{"compound": "diamond cubic Si", "space_group": "Fd-3m", "system": "Bi–C complex (Bi_Si–C_i)", "method": "HSE06", "remark": "shallow levels aren't counted", "upper limit of the stable charge-state range [e]": 1}
{"compound": "ZnMg2S3", "space_group": "Cc", "system": "Zn vacancy defect (Vac_Zn), in the growth that favours it most", "method": "r²SCAN with HSE06 band edges", "remark": "further charges may be stable", "defect formation energy at the valence band maximum (q = +4) [eV]": 1.66, "defect formation energy at the valence band maximum (q = +3) [eV]": 1.27, "defect formation energy at the valence band maximum (q = +2) [eV]": 1.08, "defect formation energy at the valence band maximum (q = 0) [eV]": 3.14, "defect formation energy at the valence band maximum (q = -1) [eV]": 3.97, "defect formation energy at the valence band maximum (q = -2) [eV]": 6.12}
{"compound": "YSc5Cu6", "space_group": "Immm", "method": "r2SCAN", "remark": "metallic, and in good metals electrons carry most of the heat", "Pugh's ratio B/G": 2.32, "longitudinal sound velocity vL [km/s]": 5.11, "speed of sound (transverse waves) [km/s]": 2.67, "vm [km/s]": 2.99, "Debye temperature [K]": 342, "minimum lattice thermal conductivity [W/(m·K)]": 0.86}
{"compound": "SnPd2Sr2", "space_group": "Fdd2", "method": "r2SCAN", "N(EF) including spin-orbit coupling [per eV per atom]": 0.09}
{"compound": "FeZrTaO6", "space_group": "P42nm", "method": "r²SCAN+U shifted to the HSE06 gap", "optical absorption edge at 1 μm⁻¹ (direct transitions only) [eV]": 3.92, "calculated absorption onset relative to the band gap [eV]": 0.32, "optical absorption edge at 10 μm⁻¹ (direct transitions only) [eV]": 4.25, "direct contribution to the absorption coefficient at 589 nm [per μm]": 0.00, "maximum theoretical PV efficiency for a 0.5-micrometer-thick absorber (direct absorption only) [%]": 0.2}
{"compound": "Pb3Sn3S2Se4", "space_group": "P-3m1", "system": "+2.25% uniaxial strain along [1-100], other dimensions held", "method": "r2SCAN", "mean NN distance [angstrom]": 3.007, "min. Pb–1NN distance [angstrom]": 2.993, "maximum first-shell bond length around lead [angstrom]": 3.108}
{"compound": "Cu3Ni5Mn2Gd2", "space_group": "P2/m", "method": "r2SCAN", "mass per unit volume [g/cm³]": 8.69, "energy relative to the most stable decomposition products [meV/atom]": 10, "cohesive energy per atom [eV per atom]": 4.38, "DOS(EF) [per eV per atom]": 0.44}
{"compound": "Sr2ZnAl6", "space_group": "C2/m", "method": "PBEsol", "minimum optical phonon frequency ω_min at the Γ point (imaginary modes negative) [1/cm]": 87.42, "electron-phonon mass enhancement parameter λ": 0.394, "electron mean free path (EMFP) at 300 K [nm]": 8.510}
{"compound": "Os2NpU3", "space_group": "Cm", "method": "r2SCAN", "N(EF) including spin-orbit coupling [per eV per atom]": 1.35}
{"compound": "Li4CoSnO6", "space_group": "C2", "method": "r²SCAN+SOC", "orbital moment μL of Co for spins parallel to [0.01 −0.01 1] [μB]": 0.018, "orbital moment μL of Co for spins parallel to [1 0.03 0.32] [μB]": 0.051}
{"compound": "Pt2NiSe6", "space_group": "C2/m", "system": "free holes", "method": "r²SCAN+SOC", "remark": "The undoped crystal's own electrons and holes change the coefficient by 10 μV/K or more up to 10²⁰ per cm³ at 300 K, up to 10²⁰ at 600 K and up to 10²¹ at 900 K, and the second set's often at heavier doping and lower temperature too. Those values, of which some even have their sign reversed, hang on the overlap, and on giving electrons and holes the same relaxation time. r2SCAN can close a real gap. HSE06 gives these bands a gap of 0.11 eV", "absolute Seebeck coefficient S(T = 600 K) at doping level N = 1e+18 cm⁻³ [μV K⁻¹]": -72, "absolute Seebeck coefficient S(T = 600 K) at doping level N = 1e+19 cm⁻³ [μV K⁻¹]": -70, "absolute Seebeck coefficient S(T = 600 K) at doping level N = 1e+20 cm⁻³ [μV K⁻¹]": -51, "absolute Seebeck coefficient S(T = 600 K) at doping level N = 1e+21 cm⁻³ [μV K⁻¹]": 50}
{"compound": "Al3AuLa3", "space_group": "C2/m", "method": "r2SCAN", "Al 3p PDOS per atom integrated over occupied states": 2.2, "centroid of the occupied Al 3p PDOS (EF = 0) [eV]": -1.69}
{"compound": "CsInTe2", "space_group": "C2/c", "method": "r²SCAN+rVV10", "VB1–VB2 splitting [eV]": 0.00}
{"compound": "HgIn4Te2Se", "space_group": "P2/m", "method": "r²SCAN+rVV10", "ΔHf [eV per atom]": -0.34}
{"compound": "Fe3Ti", "space_group": "Fm-3m", "method": "r2SCAN", "C_abs/V of a small sphere in water (400–700 nm) [μm²/μm³]": 11, "C_abs/V of a small sphere in water (700–1350 nm) [μm²/μm³]": 5.8}
{"compound": "SiGe", "space_group": "F-43m", "system": "Fe migration by the interstitial mechanism, ordered zinc-blende, charge +1, unpaired electrons: 3", "method": "HSE06", "remark": "The search reached its limit of time before it had tried every likely hop, so a lower path is likelier than usual", "E_mig for 3D diffusion [eV]": 0.65}
{"compound": "In3Pt2Co", "space_group": "P-3m1", "method": "rVV10", "mean atomic volume [Å^3/atom]": 18.1}
{"compound": "PuCeO5", "space_group": "C2/c", "method": "r²SCAN+U", "magnetic polarization J [T]": 0.21}
{"compound": "C5H9GdN2O8", "space_group": "C2221", "method": "r²SCAN+rVV10", "energy separation to the next valence band of the same spin [eV]": 0.01}
{"compound": "AuBa2As", "space_group": "R-3m", "method": "r²SCAN+rVV10", "ΔHf [eV per atom]": -1.06}
{"compound": "Y2Ni2Ga", "space_group": "Immm", "method": "r2SCAN", "superconducting energy gap [meV]": 0.032, "London length λL [nm]": 59, "SC coherence length (ξ) [nm]": 2100, "γ (with electron-phonon mass enhancement) [mJ/(K² mol of formula units)]": 9.1, "total density of states at EF (spin up + spin down) [per eV per atom]": 0.56, "plasma frequency [eV]": 3.9}
{"compound": "Sc4Ag2GaAl", "space_group": "R-3m", "method": "r2SCAN", "real dielectric function ε1(633 nm)": 1.1, "imaginary permittivity ε″ at 633 nm": 16}
{"compound": "monolayer InSe stacked on monolayer PtSe2", "method": "HSE06 with r²SCAN's spin-orbit shift", "calculated band gap of PtSe2 [eV]": 1.74, "calculated band gap of InSe [eV]": 2.39}
{"compound": "CoPt7", "space_group": "I4/mmm", "method": "PBEsol", "remark": "not the ground state", "lattice constant a [angstrom]": 5.487, "unit-cell edge length c [angstrom]": 7.752, "mass per unit volume [g/cm³]": 20.27, "mean NN distance [angstrom]": 2.742}